Calculated properties

Crystal, Symmetry, System, Method, Remark, Result
NbCuZnIn, Pmmm, -, r²SCAN, -, B0 134 GPa
Ho₃Al₅O₁₂ garnet, -, -, r2SCAN shifted to the HSE06 gap, -, "photon energy hν at the 10 per micron onset of direct absorption 7.53 eV; direct optical absorption coefficient α at λ = 589 nm 0.00 per μm; ideal solar cell efficiency η (thickness L = 0.5 μm, direct absorption) 0.0 %"
ordered BeSnP₁.₅As₀.₅, C2, "Sn-site Si (Si_Sn), 1 in every 12 substituted", HSE06, -, calculated widest band gap in the vicinity of the Fermi level 1.519 eV; calculated electronic gap between occupied and empty levels 1.519 eV
Y₅AgSi₂, I4/mcm, -, r²SCAN, -, ε2 at 0.5 eV excluding the intraband (Drude) term 82; ε2 at 0.75 eV excluding the intraband (Drude) term 55; ε2 at 1 eV excluding the intraband (Drude) term 29; ε2 at 1.25 eV excluding the intraband (Drude) term 22; ε2 at 1.5 eV excluding the intraband (Drude) term 18; ε2 at 2 eV excluding the intraband (Drude) term 11
Cr2N, P-31m, -, LDA, -, Cr spin moment 0.00 μ_B
Sr₂ZrVO₆, P2₁/c, -, r2SCAN+U, -, magnetic moment at the V site 0.79 μ_B
"a-Al₂O₃ with a crystalline Ta metal gate, with 7 interfacial O atoms per nm²", -, -, r2SCAN with HSE06 band edges, a learned potential made the glass; doubtful, φBp 4.325 eV
EuOs₄B₄, P4₂/n, -, r²SCAN, "metallic, and in good metals electrons carry most of the heat", Pugh's ratio B/G 2.33; longitudinal acoustic velocity 5.43 km s⁻¹; shear wave velocity 2.84 km s⁻¹; average acoustic velocity 3.17 km s⁻¹; Debye temperature (ΘD) 405 K; minimum lattice thermal conductivity 1.1 W/m-K
Ir₂Zn₃Al₈, Cmmm, -, r²SCAN, -, real part of the dielectric function at 633 nm -0.58; imaginary part of the dielectric constant at a wavelength of 633 nm 13
Co13Ir2, P-1, "(11-2) surface, ending in Co13Ir2 over Co13Ir2", r²SCAN, -, atom-projected moment m of the Co atoms closest to the surface 2.05 μ_B; atom-projected moment m of the Ir atoms closest to the surface 0.74 μ_B
TiMnS₈, P422, -, PBEsol+DMFT, -, largest screened d-shell local moment in the paramagnetic phase 0.678 μ_B; highest instantaneous on-site magnetic moment of the d electrons 1.995 μ_B; m*/m_band 1.531
melt-quenched amorphous Hf₀.₆₅Si₀.₁₉Ba₀.₁₆Ox, -, -, r2SCAN+rVV10, a learned potential made the glass, density 7.217 g/cm^3; Young's modulus of elasticity 95.416 GPa; mean cation coordination number 5.943; average bond distance 2.182 Å; E_form -3.528 eV/atom
W₂Cr₃Ge, R3̄m, -, r²SCAN, -, number of 5d electrons per tungsten atom in filled states 5.0; normalized first moment of the occupied W 5d projected density of states about EF -2.90 eV; number of 3d electrons per chromium atom in filled states 5.2; normalized first moment of the occupied Cr 3d projected density of states about EF -2.55 eV; number of 4s electrons per germanium atom in filled states 1.2; normalized first moment of the occupied Ge 4s projected density of states about EF -10.62 eV
C₂₄H₂₆N₄Ni₂O₁₆, P1̄, -, HSE06, -, calculated lowest direct bandgap 3.56 eV
BSb, P42/mnm, +1.2% shear strain between [110] and [001], TASK, -, CBM effective mass 0.35 m0
BaCdSb₂, I4/mmm, -, r2SCAN with spin–orbit coupling, "The undoped crystal's own electrons and holes change the coefficient by 10 μV/K or more up to 10²⁰ per cm³ at 300 K, up to 10²¹ at 600 K and up to 10²¹ at 900 K, and the second set's often at heavier doping and lower temperature too. Those values, of which some even have their sign reversed, hang on the overlap, and on giving electrons and holes the same relaxation time. r2SCAN can close a real gap", "Sa (undoped, 300 K) -1 μV/K"
Sr₂PtCuN, P4/mmm, -, r²SCAN, "metallic, and in good metals electrons carry most of the heat", Pugh's ratio B/G 1.87; longitudinal acoustic velocity 4.17 km s⁻¹; shear wave velocity 2.33 km s⁻¹; average acoustic velocity 2.60 km s⁻¹; Debye temperature (ΘD) 282 K; minimum lattice thermal conductivity 0.66 W/m-K
TiPd₈Sb₂, C2/m, -, r²SCAN, -, plasma energy 3.22 eV; RMS Fermi velocity 4.34 ×10⁵ m/s; λ × ρ0 22.4 ×10⁻¹⁶ Ω m²; lowest plasma frequency ωp 2.51 eV; highest plasma frequency ωp in any direction 3.54 eV; ρ × λ (best axis) 18.3 ×10⁻¹⁶ Ω m²
ScRh₃(111)/AgCoO₂(0001) interface, -, -, r2SCAN+rVV10, this method failed a lab check: work of separation, work of separation (WoS) 2.61 J m-2
Ca₃Au₅, P6̄2m, -, r²SCAN, -, volume per atom 23 Å3/atom
alpha-AgSO₄, C2/c, -, r2SCAN shifted to the HSE06 gap, -, static refractive index n(0) 2.46; high-frequency relative permittivity 6.07; zero-frequency electronic birefringence Δn(0) 1.118; refractive-index anisotropy at 589 nm 6.498; photon energy hν at the 1 per micron onset of direct absorption 1.97 eV
Rb₄K₂BiAs, P6̄m2, -, r2SCAN+rVV10, -, formation enthalpy -0.5 eV/atom
Cu2AlBSe4, I-4, -, Boltzmann equation in r2SCAN, -, "fractional contribution of intermode tunnelling to κph at T = 300 K from the phonon Boltzmann equation in r2SCAN 3.00 %; κL,max/κL,min (r2SCAN, 300 K) 1.11; r2SCAN phonon thermal conductivity κph in the direction of poorest heat conduction at 300 K 4.85 W/m-K; mean phonon Γ/ω (r2SCAN, 300 K) 2.0 %; κl,avg (300 K, phonon BTE, r2SCAN) 5.03 W/m-K"
HfZrO4, P-4m2, "Zr 3d core level, reference: zirconium, in space group 194", r²SCAN, -, EB referred to the valence-band maximum (VBM) 179.49 eV; core-level shift 0.69 eV; initial-state contribution to the core-level shift -1.40 eV; core-hole screening contribution to the binding energy shift 2.10 eV